Within r²SCAN, Ba6InNi2 in Immm, No. 71 is found to have a magnetization of 0.053 T and a spin polarisation P(E_F) of -37 %.
Pd2Ag5Ga in Pbam was studied in r²SCAN, where its density of states at the Fermi level equals 0.30 per eV per atom.
Within GGA-PBEsol, Ag3Hg2In in P2/c, No. 13 is found to have a V/N of 18.9 Å^3/atom.
Within r²SCAN with HSE06 band edges, a Ba vacancy defect in BaLa2O4 in Fd-3m, No. 227 (growth conditions most conducive to defect formation) is found to have a defect formation energy of the +2 charge state for E_F at the valence band edge of 2.55 eV, a defect formation energy of the +1 charge state for E_F at the valence band edge of 3.10 eV, a defect formation energy of the 0 charge state for E_F at the valence band edge of 4.21 eV, a defect formation energy of the -1 charge state for E_F at the valence band edge of 5.33 eV and a defect formation energy of the -2 charge state for E_F at the valence band edge of 6.69 eV.
Within r²SCAN, CoNiSn2 in P2/m is found to have a magnetic moment of 0.00 μB/atom.
γ-B4NiO7 was studied in HSE, where its maximum magnitude of the atomic-sphere moment μ(Ni) equals 1.73 μ_B.
Within r²SCAN, La3GaC in C2/m is found to have a stiffness matrix element C44 of 20.9 GPa, a stiffness matrix element C55 of 26.3 GPa, a stiffness matrix element C66 of 22.0 GPa, a stiffness matrix element C15 of 4.1 GPa, a stiffness matrix element C25 of -6.9 GPa and a stiffness matrix element C35 of -13.4 GPa.
Within r²SCAN shifted to the HSE06 gap + SOC, Cs4CaSn3Br12 in Im-3m is found to have a n_∞ of 2.17, a high-frequency dielectric constant ε_∞ of 4.72, a n at 589 nm of 2.70, a direct optical absorption onset E_onset at 1 μm⁻¹ of 1.77 eV, a calculated absorption threshold measured from the band-gap energy of 0.13 eV and a direct optical absorption onset E_onset at 10 μm⁻¹ of 2.27 eV.